Calculated properties

DFT-r2SCAN predicts that K2TaF7 (P21/c) has an EFG tensor eigenvalue Vzz for Ta of 14.1 ×10²¹ V/m², an asymmetry parameter of the electric field gradient at Ta of 0.48, a size of the Ta NMR quadrupolar coupling CQ of 1079 MHz and a max. NQR freq. (Ta) of 226 MHz. BEEF-vdW gives Sr2SeH2 (#12) a calculated bandgap energy of 2.4 eV. DFT-r2SCAN gives Sr7Ru12O36(O2)2 (P-1) a mean atomic volume of 14 Å3/atom. DFT-HSE06 gives C10H11Cl2NO2 (#7) a calculated bandgap energy of 3.4 eV.